DFT results

1. CaBe2Te2 (R-3m): r²SCAN+rVV10 net moment m per formula unit 0.00 Bohr magnetons